Computed values

SrRu₄P₃ (No. 123) / r2SCAN / real relative permittivity (n² − k²) at 633 nm: -1.3 / ε_2 at 633 nm: 14
TiCoPt₆ (No. 123) / r2SCAN / real relative permittivity (n² − k²) at 633 nm: 4.8 / ε_2 at 633 nm: 43
La₄AsSe₃ (No. 139) / r2SCAN+rVV10 / real relative permittivity (n² − k²) at 633 nm: 2.0 / ε_2 at 633 nm: 1.9
PdCuSn₂ (No. 11) / r2SCAN / real relative permittivity (n² − k²) at 633 nm: -15 / ε_2 at 633 nm: 19
WPt9Zn2 (P4/mmm) / r2SCAN / real relative permittivity (n² − k²) at 633 nm: -5.4 / ε_2 at 633 nm: 48
Y₅Ru₄Rh (No. 123) / r2SCAN / real relative permittivity (n² − k²) at 633 nm: -2.0 / ε_2 at 633 nm: 12
LaCoNi₂ (No. 160) / r2SCAN / real relative permittivity (n² − k²) at 633 nm: -1.1 / ε_2 at 633 nm: 19
YbFe2Si2 (I4/mmm) / r2SCAN / real relative permittivity (n² − k²) at 633 nm: -1.6 / ε_2 at 633 nm: 14